Calculations on Na4BaPd3F12 [#204] with r2SCAN yield a field gradient Vzz (Na) of 0.37 ×10²¹ V/m², a field gradient's asymmetry (Na) of 0.00, a quadrupole coupling size (Na) of 0.921 MHz, a highest NQR line (Na) of 0.460 MHz, a field gradient Vzz (Ba) of 0.00 ×10²¹ V/m² and a field gradient Vzz (F) of 13.3 ×10²¹ V/m².
With SOGGA, we obtain for AlB2P3 [#156] (under an applied pressure of 4 GPa) a lowest optical phonon at the zone centre (negative if imaginary) of 93.58 cm⁻¹.
Calculations on Na3GaNp3S8 [#166] with r2SCAN yield a states at the Fermi level per eV per atom of its element (Ga 4s) of 0.017, a states at the Fermi level per eV per atom of its element (Ga 4p) of 0.001, a states at the Fermi level per eV per atom of its element (Np 6d) of 0.068, a states at the Fermi level per eV per atom of its element (Np 5f) of 0.53 and a states at the Fermi level per eV per atom of its element (S 3p) of 0.065.
With r2SCAN, we obtain for NiAsSe [P21/c] a states at the Fermi level of 0.53 per eV per atom.
With r2SCAN+rVV10 with HSE06 band edges, we obtain for Se incorporated on the As sublattice (Se_{As}) in Sr4SbAsO [#107] (remark: further charges may be stable) a transition level above valence band (+1/0) of 1.73 eV and a transition level below conduction band (+1/0) of 0.01 eV.
With LDA, we obtain for InAlGa2Sb4 [#38] (remark: without LO-TO splitting) a top optical phonon of 318 cm⁻¹.
Calculations on conduction electrons in defect chalcopyrite mercury gallium selenide with r2SCAN+SOC yield a highest power factor over relaxation time (with a coefficient of at least 100 microvolt per K, 600 K) of 4.2 ×10¹⁰ W/(m K² s) and a highest power factor over relaxation time (with a coefficient of at least 100 microvolt per K, 900 K) of 9.0 ×10¹⁰ W/(m K² s).
With r2SCAN, we obtain for Sr3Sn2S7 [Pbam] an elastic constant (C11) of 86.1 GPa, an elastic constant (C12) of 27.3 GPa, an elastic constant (C13) of 26.3 GPa, an elastic constant (C22) of 76.1 GPa, an elastic constant (C23) of 26.9 GPa and an elastic constant (C33) of 93.3 GPa.
Calculations on Ba2Cu3O6 [#10] with r2SCAN yield a bulk modulus of 80 GPa.
With r2SCAN+rVV10, we obtain for Rb2TaTe3 [#2] an elastic constant (C24) of 6.2 GPa, an elastic constant (C25) of 1.0 GPa, an elastic constant (C26) of 1.9 GPa, an elastic constant (C34) of -2.7 GPa, an elastic constant (C35) of -1.5 GPa and an elastic constant (C36) of -0.3 GPa.
With r2SCAN, we obtain for ScPd7 [#225] a volume of 15 Å³ per atom.
With r2SCAN, we obtain for SrIr2Al2 [I4/mmm] a states at the Fermi level per eV per atom of its element (Sr 4d) of 0.28, a states at the Fermi level per eV per atom of its element (Ir 5d) of 0.46 and a states at the Fermi level per eV per atom of its element (Al 3p) of 0.29.